Computed values

When CoPO3F·3H2O in P-1 is calculated with r2SCAN+U+rVV10, the net magnetic moment is 0.00 μB/formula unit.
When RhPd2 in P4/nmm is calculated with r2SCAN (remark: the magnetic order is undecided), the net magnetic moment is 0.8 μB/formula unit.
When Ti5NbFe6 in Immm is calculated with r2SCAN, the net magnetic moment is 1.11 μB/formula unit.
When CrSb2F12 in P-1 is calculated with rev-vdW-DF2, the net magnetic moment is 3.98 μB/formula unit.